{"formula": "In3NbS4", "sg": "I-43m", "xc": "GGA-PBEsol", "lowest optical phonon at the zone centre (negative if imaginary) [cm⁻¹]": 22.30, "mean electronic relative permittivity": 10.17, "long-wavelength refractive index (mean over directions)": 3.189, "birefringence (extraordinary less ordinary index)": 0.000}
{"formula": "Ti₃AgGa₂", "sg": "P4/mmm, no. 123", "xc": "GGA-PBEsol", "lowest optical phonon at the zone centre (negative if imaginary) [cm⁻¹]": 91.19}
{"formula": "YRhPtPd", "sg": "Pmmm, no. 47", "xc": "GGA-PBEsol", "lowest optical phonon at the zone centre (negative if imaginary) [cm⁻¹]": 113.1, "electron-phonon coupling constant λ": 0.400, "electrons' mean free path at 300 K [nm]": 4.827}
{"formula": "LuZrTi₂P₂", "sg": "I4mm, no. 107", "case": "+1.5% biaxial (001) strain at constant perpendicular cell length", "xc": "MACE-MPA-0 (machine-learned potential)", "lowest optical phonon at the zone centre (negative if imaginary) [cm⁻¹]": 107.8}
{"formula": "ordered Sc₀.₅Ga₀.₅N", "sg": "Amm2, no. 38", "xc": "r²SCAN", "lowest optical phonon at the zone centre (negative if imaginary) [cm⁻¹]": -47.90}
{"formula": "ordered In₀.₂₅Ga₀.₇₅P₀.₇₅Sb₀.₂₅", "sg": "P3m1, no. 156", "xc": "PET-MAD-S 1.6 (machine-learned potential)", "lowest optical phonon at the zone centre (negative if imaginary) [cm⁻¹]": 47.89}
{"formula": "In₄B₂N₄AsP", "sg": "Cm, no. 8", "xc": "GGA-PBEsol", "lowest optical phonon at the zone centre (negative if imaginary) [cm⁻¹]": 77.36}
{"formula": "Bi₂OS₂", "sg": "Ibam, no. 72", "case": "[100], [001] shear strain component = +4.5%", "xc": "r²SCAN+D3(BJ)", "lowest optical phonon at the zone centre (negative if imaginary) [cm⁻¹]": 15.10, "mean electronic relative permittivity": 11.63, "long-wavelength refractive index (mean over directions)": 3.410}
{"formula": "InAl2P3", "sg": "I-4m2", "xc": "r²SCAN", "lowest optical phonon at the zone centre (negative if imaginary) [cm⁻¹]": 90.95, "mean lattice thermal conductivity at 300 K [W/(m K)]": 35.51, "lattice thermal conductivity across the c axis at 300 K [W/(m K)]": 41.91, "mean lattice thermal conductivity at 300 K with a single isotope of each element [W/(m K)]": 35.59}
{"formula": "ordered Sc₀.₆Ga₀.₂Al₀.₂N", "sg": "I4mm, no. 107", "case": "using the Sc₃InAlN₅ cell parameters", "xc": "GGA-PBEsol", "lowest optical phonon at the zone centre (negative if imaginary) [cm⁻¹]": -83.36}
{"formula": "Ga₂AlP₂As", "sg": "Imm2, no. 44", "case": "+3% (010) biaxial strain", "xc": "r²SCAN", "lowest optical phonon at the zone centre (negative if imaginary) [cm⁻¹]": 96.91, "mean lattice thermal conductivity at 300 K [W/(m K)]": 32.01, "mean lattice thermal conductivity at 300 K with a single isotope of each element [W/(m K)]": 32.66}
{"formula": "CaLaAuIn", "sg": "F4̄3m, no. 216", "xc": "vdW-DF-cx", "lowest optical phonon at the zone centre (negative if imaginary) [cm⁻¹]": 50.10}